When CaC2 (calcium dicarbide) (space group P-1, no. 2) is calculated with DFT (r2SCAN), the r2SCAN high-frequency relative permittivity is 7.01. When the Ga5Ge(010) surface (space group Cmmm, no. 65) (11.9 Å thick) is calculated with hybrid DFT (HSE06) (remark: doubtful), the electronic density of states near the Fermi level (within about 0.2 eV) is 0.359 states/eV per atom. We ran r²SCAN+U on InTiO3 (space group P63/mcm) and found that its V/N is 15.6 Å3/atom. We ran r²SCAN+U on PbCo2(AsO4)2 (space group R-3) and found that its distance between the nearest arsenic and oxygen atoms is 1.66 Å, its distance between the nearest cobalt and oxygen atoms is 2.07 Å and its distance between the nearest lead and oxygen atoms is 2.90 Å. We ran DFT-PBEsol on YZr2Ni9 (space group P4/mmm, no. 123) (remark: doubtful) and found that its electronic density of states near the Fermi level (within about 0.4 eV) is 0.463 states/eV per atom. We ran HSE06 with spin–orbit coupling on GeAs2 (germanium diarsenide) (space group Pbam, no. 55) and found that its undoped thermopower at 600 K with ∇T along a is 63 μV K⁻¹, its undoped thermopower at 900 K with ∇T along a is 70 μV K⁻¹, its undoped b-axis Seebeck coefficient at 600 K is -501 μV K⁻¹, its undoped b-axis Seebeck coefficient at 900 K is -321 μV K⁻¹, its undoped c-axis Seebeck coefficient at 600 K is -809 μV K⁻¹ and its undoped c-axis Seebeck coefficient at 900 K is -529 μV K⁻¹. We ran r²SCAN+rVV10 with HSE06 band edges on Fm-3m YB12(100) on P4/nmm WO3(001) (remark: this method failed a lab check: a barrier's change between two metals on one substrate) and found that its Schottky barrier Φ_n is -0.92 eV and its Schottky barrier Φ_p is 2.58 eV. When MnNi6Pt5 (space group Cmmm, no. 65) is calculated with DFT (r2SCAN), the total magnetic moment per atom is 0.89 μB per atom. We ran r²SCAN with HSE06 band edges on an O monovacancy in β-magnesium molybdate (8j site at (0.14, 0.36, 0.61)) and found that its 0–0 transition energy for hole capture starting from charge state +1 is 2.81 eV, its structural relaxation energy after a defect of charge +1 captures a hole is 1.18 eV, its avg. phonon energy (h⁺ capture at q = +1) is 66 meV, its lower bound on the Huang–Rhys factor S for hole capture in charge state +1 is 17.9, its crossing-point barrier for nonradiative multiphonon hole capture by the center in charge state +1 is 0.56 eV and its emission peak energy for radiative hole capture in charge state +1 is 1.63 eV. When the Na3GaB4O9(001) surface (space group P2_1/m, no. 11) (outermost layer GaO, subsurface 2 O, from the bulk band edges) is calculated with hybrid DFT (HSE06), the surface ionization energy is 7.67 eV. We ran DFT (r2SCAN) on AlRuO4 (space group P21/c) (at 600 K) and found that its lattice thermal conductivity κ_L in the a direction is 10 W/m·K, its κ_ph ∥ b is 10 W/m·K and its c-axis phonon thermal conductivity k_ph is 12 W/m·K. When Al (111) on Al2O3 (01−12) (corundum structure) is calculated with r²SCAN+rVV10 with HSE06 band edges, the Schottky barrier Φ_n is 3.14 eV. In the lab, Al on Al2O3 shows a Schottky barrier for electrons of 2 eV (passive film grown on the metal, in electrolyte, internal photoemission). When the Hf2Si–AlN (10-10) interface is calculated with r²SCAN with HSE06 band edges (remark: this method failed its lab check), the Schottky barrier Φ_n is 2.43 eV and the Schottky barrier Φ_p is 3.18 eV. When Hf4TiRh5 (space group P4/mmm, no. 123) is calculated with DFT (r2SCAN), the interband ε_2 at 0.5 eV is 98, the interband ε_2 at 0.75 eV is 32, the interband ε_2 at 1 eV is 18, the interband ε_2 at 1.25 eV is 11, the interband ε_2 at 1.5 eV is 8.4 and the interband ε_2 at 2 eV is 7.6. When LiInC (space group F-43m, no. 216) is calculated with PET-OMat-S+D3(BJ) (machine-learned potential), the lowest optical phonon frequency at Γ (imaginary shown as negative) is 377.0 cm⁻¹. When Fm-3m TiN(100) on R-3m RbHoS2(10-14) is calculated with r²SCAN+rVV10 with HSE06 band edges (remark: this method failed a lab check: a barrier's change between two metals on one substrate; 4f levels left out), the Schottky barrier Φ_n is 0.52 eV and the Schottky barrier Φ_p is 2.64 eV.